According to r²SCAN, Hf3Ni4Sb4 (space group #121) has a cell volume V (22 atoms) of 435.4 Å³.

According to GGA-PBE, CuAu-ordered GaInP2 (space group P-4m2) has a cell volume V of 94.67 Å³, a number of atoms in the cell of 4 and a volume per atom of 23.67 Å³.